{"compound": "rhombohedral KNbO3", "space_group": "#160", "system": "+1% isotropic strain within the (0001) plane", "method": "r²SCAN", "strain normal to the (0001) plane [%]": -0.495}
{"compound": "hexagonal intermetallic Zr3Ti3GaBi2", "space_group": "#189", "system": "+0.8% isotropic strain within the (0001) plane", "method": "r²SCAN", "strain normal to the (0001) plane [%]": -0.626}
{"compound": "La6UO12", "space_group": "R-3", "system": "+1% biaxial strain in the (0001) plane", "method": "r²SCAN", "strain normal to the (0001) plane [%]": -0.759}
{"compound": "trigonal Al3As2Sb", "space_group": "#156", "system": "-1% isotropic strain within the (0001) plane", "method": "r²SCAN", "strain normal to the (0001) plane [%]": 0.492}
{"compound": "Pb6CdSTe6", "space_group": "R3m", "system": "-1% biaxial strain in the (0001) plane", "method": "r²SCAN", "strain normal to the (0001) plane [%]": 1.054}